Q: What does DFT-r2SCAN give for Al_i in Fe2Pd (No. 227) (remark: sensitive to the k-mesh)?
A: The binding energy for single-Al insertion is -1.89 eV and the voltage on addition of one Al atom is -0.63 V.